Computed values

1. YAl2Ga2 (I4/mmm, #139): N12 volume of the conventional unit cell (Z = 2) 191.5 Å³